First-principles data

formula	space group	system	theory	remark	result
Bi3TiSbO9	P21	-	DFT-r2SCAN	-	volume 13 Å³/atom
indium vanadate	Cmcm, orthorhombic	Sc-for-vanadium substitution (Sc(V)), site fraction 1/6	DFT-r2SCAN	-	substitution energy 3.3 eV
rhombohedral lanthanum aluminate	-	Ni hopping between interstitial positions, +1 charge state, unpaired electrons: 1	RPA+ on r²SCAN's orbitals	this method missed its lab check	migration barrier (in all three dimensions) 2.09 eV
SrAg2Sb2	P4/nmm	-	r²SCAN+rVV10	-	elastic constant (C11) 82.2 GPa; elastic constant (C12) 53.5 GPa; elastic constant (C13) 46.4 GPa; elastic constant (C33) 98.4 GPa; elastic constant (C44) 20.6 GPa; elastic constant (C66) 20.5 GPa